compound  symmetry  theory  result
C20H12ClFO2S  P-1  r2SCAN+rVV10 shifted to the HSE06 gap  refractive index at long wavelengths 1.90; electronic permittivity 3.62; refractive index at 589 nm 2.00; birefringence at long wavelengths 0.459; birefringence at 589 nm 0.587; Abbe number 11
Pt2CoCs2Se4  Fmmm  r2SCAN+rVV10 shifted to the HSE06 gap  refractive index at long wavelengths 2.57; electronic permittivity 6.58; refractive index at 589 nm 2.95; birefringence at long wavelengths 0.191; birefringence at 589 nm 0.242; onset of direct absorption at 1 per μm 2.01 eV
Sr4BiS2  Cmcm  r2SCAN+rVV10 shifted to the HSE06 gap  refractive index at long wavelengths 2.83; electronic permittivity 7.98; refractive index at 589 nm 2.64; birefringence at long wavelengths 0.204; birefringence at 589 nm 0.249; onset of direct absorption at 1 per μm 0.88 eV
CH9Cl2N5  P21/c  r2SCAN+rVV10 shifted to the HSE06 gap  refractive index at long wavelengths 1.67; electronic permittivity 2.78; refractive index at 589 nm 1.69; birefringence at long wavelengths 0.060; birefringence at 589 nm 0.062; Abbe number 48
CdThAs2O8  I-4m2  r2SCAN shifted to the HSE06 gap  refractive index at long wavelengths 1.83; electronic permittivity 3.36; refractive index at 589 nm 1.86; birefringence at long wavelengths 0.077; birefringence at 589 nm 0.080; Abbe number 48
C12H21NO  P-1  r2SCAN+rVV10 shifted to the HSE06 gap  refractive index at long wavelengths 1.59; electronic permittivity 2.51; refractive index at 589 nm 1.60; birefringence at long wavelengths 0.078; birefringence at 589 nm 0.083; Abbe number 68
CeLa3K4Te8  R-3m  r2SCAN+rVV10 shifted to the HSE06 gap  refractive index at long wavelengths 2.30; electronic permittivity 5.31; refractive index at 589 nm 2.46; birefringence at long wavelengths 0.133; birefringence at 589 nm 0.182; onset of direct absorption at 1 per μm 3.26 eV
Re2Cs3OF10  I4/mmm  r2SCAN shifted to the HSE06 gap  refractive index at long wavelengths 1.68; electronic permittivity 2.84; refractive index at 589 nm 1.80; birefringence at long wavelengths 0.451; birefringence at 589 nm 0.697; onset of direct absorption at 1 per μm 3.07 eV
WCl5  C2/m  r2SCAN+U+rVV10 shifted to the HSE06 gap  refractive index at long wavelengths 2.22; electronic permittivity 4.94; refractive index at 589 nm 2.32; birefringence at long wavelengths 0.127; birefringence at 589 nm 0.192; onset of direct absorption at 1 per μm 1.56 eV
Sn2Sr3Li4N6  C2/m  r2SCAN shifted to the HSE06 gap  refractive index at long wavelengths 2.29; electronic permittivity 5.25; refractive index at 589 nm 2.44; birefringence at long wavelengths 0.125; birefringence at 589 nm 0.155; onset of direct absorption at 1 per μm 2.63 eV
C3H3KO3  P21/c  r2SCAN+rVV10 shifted to the HSE06 gap  refractive index at long wavelengths 1.53; electronic permittivity 2.34; refractive index at 589 nm 1.55; birefringence at long wavelengths 0.179; birefringence at 589 nm 0.192; Abbe number 50
NbFeSr2O6  P21/c  r2SCAN+U shifted to the HSE06 gap  refractive index at long wavelengths 2.16; electronic permittivity 4.66; refractive index at 589 nm 2.24; birefringence at long wavelengths 0.010; birefringence at 589 nm 0.010; Abbe number 19
Cd3Tl4F10  I4/mmm  r2SCAN shifted to the HSE06 gap  refractive index at long wavelengths 1.78; electronic permittivity 3.16; refractive index at 589 nm 1.81; birefringence at long wavelengths 0.011; birefringence at 589 nm 0.012; Abbe number 31
LiAt·H2O  Pmma  r2SCAN shifted to the HSE06 gap + spin-orbit coupling  refractive index at long wavelengths 1.97; electronic permittivity 3.90; refractive index at 589 nm 2.06; birefringence at long wavelengths 0.083; birefringence at 589 nm 0.092; Abbe number 15
ordered MgTe0.5Se0.5  I-42d  r2SCAN+rVV10 shifted to the HSE06 gap  refractive index at long wavelengths 2.20; electronic permittivity 4.85; refractive index at 589 nm 2.32; birefringence at long wavelengths 0.003; birefringence at 589 nm 0.002; Abbe number 14
BiCaSrI  R-3m  r2SCAN+rVV10 shifted to the HSE06 gap  refractive index at long wavelengths 2.44; electronic permittivity 5.94; refractive index at 589 nm 2.78; birefringence at long wavelengths 0.047; birefringence at 589 nm 0.117; onset of direct absorption at 1 per μm 2.56 eV
RbKI2  R-3m  r2SCAN+rVV10 shifted to the HSE06 gap  refractive index at long wavelengths 1.71; electronic permittivity 2.93; refractive index at 589 nm 1.75; birefringence at long wavelengths 0.001; birefringence at 589 nm 0.001; Abbe number 27
TiRbPo2  C2/c  r2SCAN+rVV10 shifted to the HSE06 gap  refractive index at long wavelengths 2.56; electronic permittivity 6.58; refractive index at 589 nm 2.92; birefringence at long wavelengths 0.401; birefringence at 589 nm 0.491; onset of direct absorption at 1 per μm 1.73 eV
ScY3K4Se8  R-3m  r2SCAN+rVV10 shifted to the HSE06 gap  refractive index at long wavelengths 2.30; electronic permittivity 5.28; refractive index at 589 nm 2.46; birefringence at long wavelengths 0.129; birefringence at 589 nm 0.184; onset of direct absorption at 1 per μm 3.11 eV
TlK2As  P21/m  r2SCAN+rVV10 shifted to the HSE06 gap  refractive index at long wavelengths 3.02; electronic permittivity 9.12; refractive index at 589 nm 2.66; birefringence at long wavelengths 0.854; birefringence at 589 nm 0.499; onset of direct absorption at 1 per μm 0.95 eV
MoCr2Na3O6  C2/m  r2SCAN+U shifted to the HSE06 gap  refractive index at long wavelengths 2.02; electronic permittivity 4.07; refractive index at 589 nm 2.07; birefringence at long wavelengths 0.170; birefringence at 589 nm 0.196; Abbe number 26
CoMgP2O7  C2  r2SCAN+U shifted to the HSE06 gap  refractive index at long wavelengths 1.67; electronic permittivity 2.79; refractive index at 589 nm 1.68; birefringence at long wavelengths 0.011; birefringence at 589 nm 0.012; Abbe number 69
C6H8FeN8O2S2  C2/c  r2SCAN+rVV10 shifted to the HSE06 gap  refractive index at long wavelengths 1.76; electronic permittivity 3.11; refractive index at 589 nm 1.80; birefringence at long wavelengths 0.313; birefringence at 589 nm 0.341; Abbe number 32
C8H8O3S  P21/c  r2SCAN+rVV10 shifted to the HSE06 gap  refractive index at long wavelengths 1.76; electronic permittivity 3.11; refractive index at 589 nm 1.81; birefringence at long wavelengths 0.217; birefringence at 589 nm 0.250; Abbe number 23
ZnAgSr2F8  P-1  r2SCAN shifted to the HSE06 gap  refractive index at long wavelengths 1.54; electronic permittivity 2.36; refractive index at 589 nm 1.55; birefringence at long wavelengths 0.106; birefringence at 589 nm 0.122; Abbe number 38
Zr3O3N2  Cm  r2SCAN shifted to the HSE06 gap  refractive index at long wavelengths 2.25; electronic permittivity 5.07; refractive index at 589 nm 2.33; birefringence at long wavelengths 0.051; birefringence at 589 nm 0.062; Abbe number 23
PaTlK2S4  P2/m  r2SCAN+rVV10 shifted to the HSE06 gap  refractive index at long wavelengths 2.30; electronic permittivity 5.28; refractive index at 589 nm 2.46; birefringence at long wavelengths 0.307; birefringence at 589 nm 0.416; onset of direct absorption at 1 per μm 2.67 eV
YTeAt  Pmmn  r2SCAN shifted to the HSE06 gap + spin-orbit coupling  refractive index at long wavelengths 2.59; electronic permittivity 6.72; refractive index at 589 nm 3.08; birefringence at long wavelengths 0.162; birefringence at 589 nm 0.441; onset of direct absorption at 1 per μm 2.16 eV
Ac(HF)(BF4)2F  P21/m  r2SCAN shifted to the HSE06 gap  refractive index at long wavelengths 1.38; electronic permittivity 1.91; refractive index at 589 nm 1.39; birefringence at long wavelengths 0.007; birefringence at 589 nm 0.007; Abbe number 130
pyrochlore Sn2La2O7  -  r2SCAN shifted to the HSE06 gap  refractive index at long wavelengths 1.98; electronic permittivity 3.92; refractive index at 589 nm 2.02; Abbe number 38; onset of direct absorption at 1 per μm 4.90 eV; calculated onset above band gap 0.49 eV
Be3ZnCsF9  P-6c2  r2SCAN shifted to the HSE06 gap  refractive index at long wavelengths 1.38; electronic permittivity 1.91; refractive index at 589 nm 1.39; birefringence at long wavelengths 0.002; birefringence at 589 nm 0.003; Abbe number 120
Cu2CoSnSe4  I-42m  r2SCAN shifted to the HSE06 gap  refractive index at long wavelengths 3.38; electronic permittivity 11.4; refractive index at 589 nm 3.13; birefringence at long wavelengths 0.153; birefringence at 589 nm 0.235; onset of direct absorption at 1 per μm 1.09 eV